First-principles data

DFT (r2SCAN) predicts that orthorhombic CaPdSn₄ (Cmmm, no. 65) has a bare intraband plasma frequency ħω_p of 4.98 eV, an unscreened plasma energy (minimum over polarisation directions) of 3.01 eV, a lowest volume plasmon energy Ep of 12.83 eV, a localised surface plasmon Q factor (−ε1/ε2) for 633 nm light of 0.62, a fraction of incident sunlight absorbed by an opaque specimen of 31 % and a luminous transmittance of a 10 nm thick film of 23 %.

DFT (r2SCAN) gives monoclinic Ag₃Ga₂Al₂ (C2/m, no. 12) a bare intraband plasma frequency ħω_p of 6.01 eV, an unscreened plasma energy (minimum over polarisation directions) of 5.46 eV, a lowest volume plasmon energy Ep of 13.26 eV, a localised surface plasmon Q factor (−ε1/ε2) for 633 nm light of 0.22, a fraction of incident sunlight absorbed by an opaque specimen of 31 % and a luminous transmittance of a 10 nm thick film of 14 %.

DFT (r2SCAN) predicts that Ga2Hf5N3 (R-3m) has a bare intraband plasma frequency ħω_p of 3.37 eV, an unscreened plasma energy (minimum over polarisation directions) of 3.01 eV, a lowest volume plasmon energy Ep of 15.77 eV, a fraction of incident sunlight absorbed by an opaque specimen of 42 %, a luminous transmittance of a 10 nm thick film of 17 % and a hyperbolic spectral bandwidth Δ(ħω) of 0.00 eV.

DFT (r2SCAN) gives orthorhombic Sc₈Ru₂Pt (Imm2, no. 44) a bare intraband plasma frequency ħω_p of 1.73 eV, an unscreened plasma energy (minimum over polarisation directions) of 1.20 eV, a lowest volume plasmon energy Ep of 12.28 eV, a fraction of incident sunlight absorbed by an opaque specimen of 49 %, a luminous transmittance of a 10 nm thick film of 25 % and a hyperbolic spectral bandwidth Δ(ħω) of 0.00 eV.